{"compound": "defect chalcopyrite mercury gallium sulfide", "method": "PET-OMat-S (machine-learned potential)", "conventional cell volume (14 atoms) [Å³]": 331.9}
{"compound": "Ge₃Se₂S", "space_group": "#12", "method": "r²SCAN+rVV10", "volume of the conventional unit cell (Z = 4) [Å³]": 504.7, "volume per atom [Å³]": 21.03}
{"compound": "GaFe₃C", "space_group": "#166", "method": "r2SCAN", "cell volume (hexagonal axes, 15 atoms) [Å³]": 169.2}
{"compound": "Mo3S4Se2", "space_group": "Cm", "method": "PBE+D3(BJ)", "cell volume (Z = 2) [Å³]": 325.0, "volume per atom [Å³]": 18.06}
{"compound": "BiLi₂Na", "space_group": "#164", "method": "r²SCAN+rVV10", "cell volume [Å³]": 190.2, "number of atoms in the cell": 8, "volume per atom [Å³]": 23.77}
{"compound": "ordered Hf₀.₅Zr₀.₅Se₀.₅Te₂.₅", "space_group": "#6", "method": "rev-vdW-DF2", "cell volume (8 atoms) [Å³]": 221.9}
{"compound": "TiPd2", "space_group": "I4/mmm", "method": "r²SCAN+D3(BJ)-ATM", "cell volume V (Z = 2) [Å³]": 90.59, "volume per atom [Å³]": 15.10}
{"compound": "Ag₃CaSi", "space_group": "#107", "method": "PBEsol", "unit-cell volume [Å³]": 198.7, "number of formula units Z": 2, "volume per atom [Å³]": 19.87}
{"compound": "β-bismuth(I) iodide", "method": "PBE+D3(BJ)", "unit cell volume (Z = 8) [Å³]": 631.0}
{"compound": "Li4MnCl6F", "space_group": "I-4m2", "method": "r²SCAN+U", "unit cell volume [Å³]": 518.2, "number of formula units Z": 2, "volume per atom [Å³]": 21.59}
{"compound": "Bi₂Li₂O₂SSe", "space_group": "#99", "method": "rVV10", "cell volume [Å³]": 141.5, "number of atoms in the cell": 8}
{"compound": "TaCo", "space_group": "Immm", "method": "HSE06", "unit cell volume [Å³]": 168.7, "number of atoms in the cell": 12}